Computed values

Ba2La2Se5 in Cmce was studied in r²SCAN+rVV10, harmonic, where its highest phonon by r2SCAN with dispersion forces equals 212 cm⁻¹, its vibrational entropy at 298 K by r2SCAN equals 383.4 J/(mol K) and its most imaginary phonon (negative, or 0 if there is none) by r2SCAN equals 0 cm⁻¹.
Within r²SCAN+rVV10, harmonic, SrPt2Cd4 in P42/mnm is found to have a highest phonon by r2SCAN with dispersion forces of 179 cm⁻¹, a vibrational entropy at 298 K by r2SCAN with dispersion forces of 318.5 J/(mol K), a frequency of the most imaginary phonon by r2SCAN with dispersion forces (negative, or 0 if there is none) of 0 cm⁻¹, a root-mean-square displacement of Pt along one axis at 0 K by r2SCAN with dispersion forces of 0.0357 Å, a mean force constant of Pt by r2SCAN of 112 N/m and a root-mean-square displacement of Pt along one axis at 298 K by r2SCAN of 0.104 Å.
Within r²SCAN+rVV10, harmonic, CsBi3Se5 in Pnma is found to have a highest phonon by r2SCAN with dispersion forces of 186 cm⁻¹, a vibrational entropy at 298 K by r2SCAN of 427.5 J/(mol K) and a most imaginary phonon (negative, or 0 if there is none) by r2SCAN of 0 cm⁻¹.
Within r²SCAN+rVV10, harmonic, PrBi3Se6 in P21/m is found to have a highest phonon by r2SCAN with dispersion forces of 197 cm⁻¹, a vibrational entropy at 298 K by r2SCAN of 444 J/(mol K) and a most imaginary phonon (negative, or 0 if there is none) by r2SCAN of 0 cm⁻¹.
Within r²SCAN+rVV10, harmonic, BiAl2Se4 in P4/nnc is found to have a highest phonon by r2SCAN with dispersion forces of 449 cm⁻¹, a vibrational entropy at 298 K by r2SCAN of 247.1 J/(mol K) and a most imaginary phonon (negative, or 0 if there is none) by r2SCAN of 0 cm⁻¹.
Within r²SCAN+rVV10, harmonic, C15 SrPt2 is found to have a highest phonon by r2SCAN with dispersion forces of 197 cm⁻¹, a vibrational entropy at 298 K by r2SCAN with dispersion forces of 125.1 J/(mol K), a frequency of the most imaginary phonon by r2SCAN with dispersion forces (negative, or 0 if there is none) of 0 cm⁻¹, a root-mean-square displacement of Pt along one axis at 0 K by r2SCAN with dispersion forces of 0.0309 Å, a mean force constant of Pt by r2SCAN of 151 N/m and a root-mean-square displacement of Pt along one axis at 298 K by r2SCAN of 0.078 Å.
Within r²SCAN+rVV10, harmonic, Sr8PtN4 in R-3m is found to have a highest phonon by r2SCAN with dispersion forces of 430 cm⁻¹, a vibrational entropy at 298 K by r2SCAN with dispersion forces of 445 J/(mol K), a frequency of the most imaginary phonon by r2SCAN with dispersion forces (negative, or 0 if there is none) of 0 cm⁻¹, a root-mean-square displacement of Pt along one axis at 0 K by r2SCAN with dispersion forces of 0.04029 Å, a mean force constant of Pt by r2SCAN of 58 N/m and a root-mean-square displacement of Pt along one axis at 298 K by r2SCAN of 0.124 Å.